Calculated properties

formula; space group; system; method; remark; result
Lu-Mg compound Lu₂Mg; P6₃/mmc; -; SG4; -; DOS near E_F (about ±0.2 eV) 1.184 states/eV per atom
HfWCS; P-6m2; -; PBEsol+SOC; -; DOS near E_F (about ±0.2 eV) 0.406 states/eV per atom
hafnium aluminum oxide Hf₂AlO; P6₃/mmc; lattice fixed to that of Ti₂AlO; HSE12; -; DOS near E_F (about ±0.2 eV) 0.251 states/eV per atom
Ga3AlN3Sb; Pm; -; optB88-vdW; -; DOS near E_F (about ±0.2 eV) 0.178 states/eV per atom
Ti-Pd compound TiPd₂; I4/mmm; +3% [100] uniaxial strain, lateral dimensions fixed; vdW-DF2; -; "DOS near E_F (about ±0.2 eV) 0.731 states/eV per atom; avg. Fermi velocity v_F 2.837 10⁵ m/s; energy difference ΔE with respect to the unstrained lattice 5.357 meV per atom; σ (uniaxial, tension positive) 3.860 GPa"
Ti-Nb-Mn compound Ti₃NbMn₄; Pmmm; -; BEEF-vdW; -; DOS near E_F (about ±0.2 eV) 0.946 states/eV per atom
Ru2GaAl; Fm-3m; on the lattice of Co2GaAl; DFT (PBEsol); -; "DOS near E_F (about ±0.2 eV) 0.658 states/eV per atom; avg. Fermi velocity v_F 5.967 10⁵ m/s; free-carrier plasma energy averaged over all directions 8.090 eV; ρ_0λ averaged over transport directions 5.408 10⁻¹⁶ Ω m²"
WCo2Cu; I4/mmm; on the lattice of WRh2Cu; DFT (PBEsol); -; "DOS near E_F (about ±0.2 eV) 0.712 states/eV per atom; avg. Fermi velocity v_F 3.214 10⁵ m/s; maximum spin magnetic moment on a single atom 0.000 Bohr magnetons"
B2 NiMn; Pm-3m; +1% uniaxial strain along [001]; WC; -; "DOS near E_F (about ±0.2 eV) 0.800 states/eV per atom; avg. Fermi velocity v_F 3.220 10⁵ m/s; spin polarization P close to the Fermi level -62.41 %; maximum spin magnetic moment on a single atom 3.327 Bohr magnetons"
Ti-Pt-Ag compound TiPt₂Ag; I4/mmm; -; BEEF-vdW; -; "DOS near E_F (about ±0.2 eV) 0.469 states/eV per atom; avg. Fermi velocity v_F 4.504 10⁵ m/s; free-carrier plasma energy averaged over all directions 4.353 eV; bare in-plane plasma frequency ω_p,ab 3.797 eV; ħω_p,c 5.292 eV; ρ_0λ averaged over transport directions 13.29 10⁻¹⁶ Ω m²"
Ba3Ga4Ge2; C2/m; +0.75% biaxial strain in the (001) plane; r2SCAN meta-GGA; -; "DOS near E_F (about ±0.2 eV) 0.386 states/eV per atom; energy difference ΔE with respect to the unstrained lattice 0.841 meV per atom; avg. in-plane stress (+ = tension) 0.739 GPa"
Ca-Ni-Zn compound CaNiZn; Imma; -; r²SCAN+rVV10; -; DOS near E_F (about ±0.2 eV) 0.596 states/eV per atom
Ga₂PN; P4/mmm; -1.2% (001) biaxial strain; r2SCAN meta-GGA; -; "DOS near E_F (about ±0.2 eV) 0.369 states/eV per atom; avg. Fermi velocity v_F 5.550 10⁵ m/s; energy difference ΔE with respect to the unstrained lattice 3.550 meV per atom; avg. in-plane stress (+ = tension) -3.597 GPa"
V-Mo-Ru compound V₄Mo₃Ru₂; P-3m1; at 8 GPa; DFT-LDA; -; DOS near E_F (about ±0.2 eV) 0.709 states/eV per atom
W-Rh compound WRh₃; P6₃/mmc; -; r²SCAN+SOC; -; DOS near E_F (about ±0.2 eV) 0.738 states/eV per atom
Eu₂O₂Te; P-3m1; -; LDA (VWN); -; "DOS near E_F (about ±0.2 eV) 2.281 states/eV per atom; spin polarization P close to the Fermi level 91.30 %; maximum spin magnetic moment on a single atom 6.284 Bohr magnetons"
titanium germanide Ti₂Ge; P4/nmm; -; r²SCAN-L; -; DOS near E_F (about ±0.2 eV) 0.903 states/eV per atom
Mg-V-Rh-Ga compound MgVRh₄Ga₂; P4/mmm; -; DFT (PBEsol); -; "DOS near E_F (about ±0.2 eV) 0.803 states/eV per atom; spin polarization P close to the Fermi level 50.49 %; maximum spin magnetic moment on a single atom 0.552 Bohr magnetons; magnetocrystalline anisotropy energy (positive for an easy axis) 0.036 meV per atom; magneto-crystalline anisotropy energy (MAE) per volume (positive values favour an easy axis) 0.421 MJ/m³; element-resolved orbital moment for the most magnetic element -0.008 Bohr magnetons"
Zn2GaAl; C2/m; at 4 GPa; HISS; -; "DOS near E_F (about ±0.2 eV) 0.252 states/eV per atom; avg. Fermi velocity v_F 15.73 10⁵ m/s"
scandium palladium boride Sc₂Pd₆B; Fm-3m; -; DFT-LDA; doubtful: the average over energy may be far from the value at the Fermi level itself, and can even change the other way; DOS near E_F (about ±0.2 eV) 0.714 states/eV per atom
Ru-Au compound Ru₅Au; P4/mmm; -; vdW-DF-cx; -; DOS near E_F (about ±0.2 eV) 1.113 states/eV per atom
V2Se3; C2/m; -; rVV10; -; DOS near E_F (about ±0.2 eV) 0.471 states/eV per atom
1T-tantalum(IV) telluride; P-3m1; 2D form, 2 monolayers; DFT-LDA; -; DOS near E_F (about ±0.2 eV) 0.611 states/eV per atom
Nb-V-Ni compound Nb₂VNi; Ama2; under uniaxial strain of -0.8% in the [010] direction; HSE06 hybrid DFT; -; "DOS near E_F (about ±0.2 eV) 0.700 states/eV per atom; energy difference ΔE with respect to the unstrained lattice 0.563 meV per atom; σ (uniaxial, tension positive) -1.536 GPa"